Formula, Symmetry, Theory, ρλ along the worst axis [×10⁻¹⁶ Ω m²]
Cu4Ga3Mg2, Cmce, r2SCAN meta-GGA, 14.6
LaNi, Pnma, r2SCAN meta-GGA, 27.6